DFT results

- Li9NTe3 (space group Pm-3m, no. 221): PBE0-1/3 volume of the unit cell 220.3 Å³, number of atoms in the cell 13
- La6P2NS3 (space group C2/m): r2SCAN+rVV10 volume of the unit cell 598.3 Å³, number of atoms in the cell 24, volume per atom 24.93 Å³
- YHfRuAg (space group P4mm, no. 99): PBEsol volume of the unit cell (Z = 1) 77.84 Å³
- Ag2HgSiSe2Te2 (space group C2, no. 5): r²SCAN volume of the unit cell 460.2 Å³, number of formula units Z 2
- MgAlInSiO6 (space group R3, no. 146): PBEsol volume of the unit cell (hexagonal axes) 290.0 Å³, number of atoms in the cell 30, volume per atom 9.667 Å³
- RbMn5S8 (space group C2/m, no. 12): SevenNet-l3i5 (machine-learned potential) volume of the unit cell 513.9 Å³, number of formula units Z 2
- SnCdSe2 (space group P4mm, no. 99): LDA volume of the unit cell 98.76 Å³, number of formula units Z 1
- Hf4Sn2Bi5Sb (space group Fmm2, no. 42): MACE-MPA-0 (machine-learned potential) volume of the unit cell 1233 Å³, number of formula units Z 4
- barium copper sulfide fluoride (BaCuSF) (space group P4/nmm, no. 129): r²SCAN volume of the unit cell 151.9 Å³, number of formula units Z 2
- Cu2MoTe4 (space group I-42m, no. 121): r2SCAN+rVV10 volume of the unit cell (14 atoms) 388.0 Å³
- Ge3SSe2 (space group C2/c, no. 15): BEEF-vdW volume of the unit cell (Z = 4) 546.3 Å³
- LaAg2SnGe (space group I4mm, no. 107): r²SCAN volume of the unit cell (Z = 2) 227.7 Å³
- Li2CoTa3S7 (space group Pm, no. 6): r2SCAN+rVV10 volume of the unit cell (Z = 2) 438.6 Å³
- HfTaNb2N4 (space group P3m1, no. 156): r²SCAN volume of the unit cell (8 atoms) 88.41 Å³
- K5PdAuO2 (space group P4/mmm): r2SCAN+rVV10 volume of the unit cell (Z = 1) 249.0 Å³
- SnH3BrClF (space group Pnma, no. 62): HSE06+D3(BJ) volume of the unit cell (Z = 4) 600.1 Å³